Crystal	Symmetry	Method	Remark	Result
barium neodymium copper sulfide BaNdCuS₃	Cmcm	PBE	4f moments left out	net moment per formula unit 0.00 μB
MgNiMn2O6	R3	PBE	-	total spin moment 4.0 μB per formula unit
Li₂SbAs	I4̄	r2SCAN	-	total magnetic moment 0.00 μB per formula unit
Ti-Ta-Ir compound Ti₄TaIr	P4/mmm	r2SCAN	-	net magnetic moment 0.00 μB/formula unit
Ir-Ni compound IrNi	P3̄m1	r2SCAN	doubtful; another spin order may be lower	net magnetic moment 0.88 μB per formula unit
rubidium cobalt fluoride Rb₂CoF₆	Fm3̄m	LDA	-	total spin moment per formula unit 1.00 μB
C10H14N4NiO10	P-1	HSE06	another spin order may be lower	magnetic moment 2.00 μB per formula unit
MoWOF₈	Cm	PBEsol+SOC	another spin order may be lower	total spin moment 1.97 μB/formula unit
Rb-Au-Bi compound Rb₂AuBi	Cmcm	r²SCAN+rVV10	-	magnetic moment 0.00 μB/formula unit
magnesium beryllium oxide MgBeO₂	I4̄2d	r2SCAN	-	magnetic moment 0.00 μB/formula unit
molybdenum nickel selenide Mo₆NiSe₈	R3̄	PBE	another spin order may be lower	total spin moment per formula unit 0.72 μB
Rh4Co	C2/m	r2SCAN	another spin order may be lower	magnetic moment 2.86 μB per formula unit